Sc3InB4 in Pmmm by MACE-MPA-0 (machine-learned potential) (remark: doubtful: it relaxed to a cell whose proportions differ from the given one's by over 8%) → lowest optical phonon frequency at Γ (imaginary shown as negative) 104.8 cm⁻¹
spinel tin nitride in Fd-3m by DFT (r2SCAN) → enthalpy of formation 0.08 eV/atom